Q: What does r2SCAN+rVV10 give for Cd4 S2 Se1 Te1 in I-42m, tetragonal?
A: The nearest-neighbour Cd–S distance is 2.56 Å, the nearest-neighbour Cd–Se distance is 2.63 Å and the nearest-neighbour Cd–Te distance is 2.78 Å.

Q: What does r2SCAN give for Sr3Ca2Al9 in R-3m?
A: The closest Al–Al contact distance is 2.68 Å, the nearest-neighbour Ca–Al distance is 3.16 Å and the nearest-neighbour Sr–Al distance is 3.37 Å.